crystal	symmetry	case	theory	result
Sn4ZnCo2	R-3m, no. 166	-	PET-OMat-S (machine-learned potential)	lowest ω_opt(Γ) (< 0 if imaginary) 62.01 cm⁻¹
VCu2TeS3	Cm, no. 8	-0.75% biaxial strain in the (001) plane	rVV10	lowest ω_opt(Γ) (< 0 if imaginary) 71.75 cm⁻¹
ScCu4Cd	F-43m	+2.4% biaxial strain in the (110) plane	r²SCAN	lowest ω_opt(Γ) (< 0 if imaginary) 105.7 cm⁻¹
Zn3Mg2STe4	R3m	-	r²SCAN	lowest ω_opt(Γ) (< 0 if imaginary) 27.65 cm⁻¹
BiScCd2O6	R3, no. 146	-	r²SCAN	lowest ω_opt(Γ) (< 0 if imaginary) 93.32 cm⁻¹
ZrNi2Cu	P4/mmm	-	MACE-MPA-0 (machine-learned potential)	lowest ω_opt(Γ) (< 0 if imaginary) 126.6 cm⁻¹
Li2O	Pnma	-0.8% uniaxial strain along [100]	GGA-PBEsol	lowest ω_opt(Γ) (< 0 if imaginary) 159.2 cm⁻¹; directionally averaged lattice thermal conductivity κL at 300 K 4.391 W m⁻¹ K⁻¹; isotropic average of the lattice thermal conductivity tensor at 300 K in the absence of isotopic disorder 4.414 W m⁻¹ K⁻¹
Ga3Al2P3As2	R3m	-	PET-OMAD-S (machine-learned potential)	lowest ω_opt(Γ) (< 0 if imaginary) 48.83 cm⁻¹
GaKSiSeS3	P1, no. 1	-	SevenNet-l3i5 (machine-learned potential)	lowest ω_opt(Γ) (< 0 if imaginary) 47.78 cm⁻¹
MgZnTe2	I-42d	-	r²SCAN	lowest ω_opt(Γ) (< 0 if imaginary) 57.36 cm⁻¹
Cu3AsS4	P-43m, no. 215	+3% biaxial strain in the (111) plane	PET-MAD-S 1.6 (machine-learned potential)	lowest ω_opt(Γ) (< 0 if imaginary) 81.45 cm⁻¹
LaTaSi	P4/nmm	-	PET-OMAD-S (machine-learned potential)	lowest ω_opt(Γ) (< 0 if imaginary) 81.30 cm⁻¹
ZnHgMgSe3	P3m1, no. 156	-3% biaxial strain in the (11-20) plane, other dimensions held	PET-MAD-S 1.6 (machine-learned potential)	lowest ω_opt(Γ) (< 0 if imaginary) 21.38 cm⁻¹
PbCdSn2Se4	C2/m	-	GGA-PBEsol	lowest ω_opt(Γ) (< 0 if imaginary) 51.26 cm⁻¹
Zn2HgCdS4	R3m, no. 160	-	GGA-PBEsol	lowest ω_opt(Γ) (< 0 if imaginary) 26.87 cm⁻¹
CdAg2SiSe4	I-42m, no. 121	-1% uniaxial strain along [001]	r²SCAN	lowest ω_opt(Γ) (< 0 if imaginary) 26.51 cm⁻¹
tin sesquioxide (Sn2O3)	C2/m, no. 12	+1% biaxial strain in the (001) plane	r2SCAN+D3(BJ)	lowest ω_opt(Γ) (< 0 if imaginary) 61.81 cm⁻¹
BeMgGe2P4	I-4, no. 82	+2% biaxial strain in the (110) plane, other dimensions held	PET-OMAD-S (machine-learned potential)	lowest ω_opt(Γ) (< 0 if imaginary) 114.7 cm⁻¹
Cd2PbS3	Imm2, no. 44	+4.5% uniaxial strain along [001]	GGA-PBEsol	lowest ω_opt(Γ) (< 0 if imaginary) 24.33 cm⁻¹; average ε∞ 6.603; orientationally averaged refractive index in the long-wavelength limit 2.570
Co7Al	Fm-3m	-	GGA-PBEsol	lowest ω_opt(Γ) (< 0 if imaginary) 97.87 cm⁻¹
CuPd2Cd	Fm-3m, no. 225	on the lattice of ZnPd2Cu	HSE	lowest ω_opt(Γ) (< 0 if imaginary) 179.5 cm⁻¹
NaGdSe2	R-3m	-2.4% biaxial strain in the (0001) plane	r²SCAN	lowest ω_opt(Γ) (< 0 if imaginary) 111.9 cm⁻¹
HgCs4P2	R-3m, no. 166	-	GGA-PBEsol	lowest ω_opt(Γ) (< 0 if imaginary) 31.74 cm⁻¹
Ru5TaSi4	P4/mmm, no. 123	-	PET-MAD-S 1.6 (machine-learned potential)	lowest ω_opt(Γ) (< 0 if imaginary) 55.83 cm⁻¹
L10 PdNi	P4/mmm, no. 123	-	EAM (force field)	lowest ω_opt(Γ) (< 0 if imaginary) 167.2 cm⁻¹
ZnAgCuSiSTe3	P1, no. 1	-	MACE-MPA-0 (machine-learned potential)	lowest ω_opt(Γ) (< 0 if imaginary) 44.88 cm⁻¹
Ce2N2Te	P-3m1, no. 164	-	HSE	lowest ω_opt(Γ) (< 0 if imaginary) 100.2 cm⁻¹
RhVTaTi	F-43m, no. 216	-	PET-OMAD-S (machine-learned potential)	lowest ω_opt(Γ) (< 0 if imaginary) 164.4 cm⁻¹
BaKSeI	P4/mmm, no. 123	-	r²SCAN	lowest ω_opt(Γ) (< 0 if imaginary) 36.75 cm⁻¹; directionally averaged lattice thermal conductivity κL at 300 K 2.679 W m⁻¹ K⁻¹; lattice thermal conductivity perpendicular to the c axis at 300 K 2.995 W m⁻¹ K⁻¹; κL along the c axis at 300 K 2.046 W m⁻¹ K⁻¹; isotropic average of the lattice thermal conductivity tensor at 300 K in the absence of isotopic disorder 2.687 W m⁻¹ K⁻¹
Li2SiF6	P-31m	-	SevenNet-0 (machine-learned potential)	lowest ω_opt(Γ) (< 0 if imaginary) 152.6 cm⁻¹
RbK5P2	P3m1	-0.75% biaxial strain in the (0001) plane	GGA-PBEsol	lowest ω_opt(Γ) (< 0 if imaginary) 52.31 cm⁻¹
CSe	P213, no. 198	-	r2SCAN+rVV10	lowest ω_opt(Γ) (< 0 if imaginary) 29.84 cm⁻¹